Calculated properties

crystal  space group  system  experimental value  functional  remark  result
YAgZn2  Fm-3m  -  -  r²SCAN  -  reflectance at 450 nm 39 %; reflectance at 550 nm 45 %; reflectance at 633 nm 61 %; reflectance at 650 nm 60 %
MnP-type IrSi  Pnma  (111) surface  -  r²SCAN  -  specific surface energy 2.06 J m-2
CdMnH2Cl8  C2/m  -  -  r²SCAN+U+rVV10 shifted to the HSE06 gap  -  refractive index at 589 nm for light polarized along b 2.14; RI at 589 nm (vibration direction 12° from a) 2.20; 589 nm refractive index for polarization 13° off the c-axis 2.29
AuLiS  Cmcm  -  -  DFT-LDA  -  calculated band gap 1.30 eV
YAg7F12  P-1  -  -  HSE  -  maximum magnitude of the atomic-sphere moment μ(Ag) 0.58 Bohr magnetons; maximum magnitude of the atomic-sphere moment μ(F) 0.12 Bohr magnetons
covellite copper monosulfide  P6₃/mmc  -  cohesive energy = 668 kJ/mol (heats of formation)  r²SCAN+rVV10  -  cohesive energy per atom 3.89 eV per atom
Ga₂Al₄O₉  P-3c1  -  -  r²SCAN  -  Ga phonon band center 247 cm-1; Al phonon band center 427 cm-1; O phonon band center 525 cm-1
Pt in place of Ti at the interface of TiC(111) on 4H-SiC(0001)  -  0.76×10¹⁴ per cm²  -  r²SCAN  an idealized interface; this method failed its lab check on Si and Ge  segregation energy from bulk TiC -2.71 eV; change in electron barrier height upon doping -0.04 eV
Pb₅Ti₄O₁₃  C2  -  -  r²SCAN+rVV10  -  volumetric mass density 8.33 g/cm³; cohesive energy 5.75 eV per atom
KCrP₂S₇  C2  -  -  r²SCAN  -  highest phonon frequency ω_max 630 cm-1; highest long-wavelength LO phonon frequency ω_LO 620 cm-1; average phonon frequency 257 cm-1; Debye temperature from the first moment of the phonon density of states 493 K; largest phonon band gap 61 cm-1; E_ZPE 47.8 meV atom⁻¹
Cu₃Ga  Pm-3m  -  -  r²SCAN  -  number of electrons in occupied 3d states per Cu atom 9.7; Cu 3d-band center vs. E_F (occupied states) -3.43 eV; number of electrons in occupied 4s states per Ga atom 1.3; Ga 4s-band center vs. E_F (occupied states) -7.22 eV; number of electrons in occupied 4p states per Ga atom 2.8; Ga 4p-band center vs. E_F (occupied states) -4.13 eV
Zr₂BiP  P6₃/mmc  -  -  r²SCAN  -  4d-projected local density of states at the Fermi level per eV per zirconium atom 0.45; 6s-projected local density of states at the Fermi level per eV per bismuth atom 0.007; 6p-projected local density of states at the Fermi level per eV per bismuth atom 0.052; 3p-projected local density of states at the Fermi level per eV per phosphorus atom 0.021
NiHfSe₄  P2  -  -  r²SCAN+rVV10  -  volume per atom 21.6 A^3/atom
La₂Pd₃Cu  Pmm2  -  -  r²SCAN  -  modulus of rigidity (G) 16.3 GPa; Young's modulus 45.9 GPa; Poisson's ratio (μ) 0.41; volumetric mass density 8.28 g/cm³; bulk modulus −V(∂P/∂V) 81.5 GPa; A_U 2.2
rhombohedral Ca₂AsI(0001)/hexagonal SrCuAs(11-20) heterostructure  -  -  -  r²SCAN+rVV10 with HSE06 band edges  -  band offset VBM(Ca₂AsI) − VBM(SrCuAs) -1.71 eV; band offset CBM(Ca₂AsI) − CBM(SrCuAs) -0.13 eV
xenon difluoride  I4/mmm  -  -  HSE06+D3  -  effective mass of electrons 1.39 m₀
SnSe₅  C2/m  -  -  r²SCAN+rVV10  -  energy above hull (E_hull) 102 meV atom⁻¹; cohesive energy 2.95 eV per atom; volumetric mass density 5.61 g/cm³; ΔH_f (incl. SOC) -0.117 eV per atom
Pd3CuAg  P-1  -  -  r²SCAN  -  DOS(E_F) 0.87 per eV per atom
Mg₂Ru₃In  Cmmm  -  -  WC  -  lowest zone-center optical phonon frequency (negative if imaginary) -104.7 cm-1
CuNbS₃  Pnma  copper antisite on the niobium site (Cu_Nb)  -  r²SCAN with HSE06 band edges  -  number of unpaired spins in charge state +1 1; number of unpaired spins in charge state 0 0.00; number of unpaired spins in charge state -3 1
Nb₃ReOs  R-3m  interstitial oxygen (Oᵢ)  -  r²SCAN  -  binding energy of an extra oxygen atom to the host lattice 1.53 eV; lattice volume expansion due to a single oxygen interstitial 7.7 Å^3; total magnetic moment of the cell with one extra O atom relative to the pristine cell 0.00 Bohr magnetons
BaAg₂S₂  P-3m1  neutral sulfur vacancy (V_S), μ_S at the S-rich limit  -  r²SCAN+rVV10  -  defect formation energy 3.03 eV
PrIr3Ga2  P6/mmm  -  -  r²SCAN  -  formation energy -0.72 eV per atom
LiSr₂Be(B₂O₅)(BO₃)  P2₁/c  -  -  HSE  -  calculated band gap 6.58 eV